Calculated properties

r2SCAN, Reuss's bound at 300 K predicts that orthorhombic BaB₂C₁₆ (Cmmm) has a B_R (300 K, r2SCAN) of 48.3 GPa.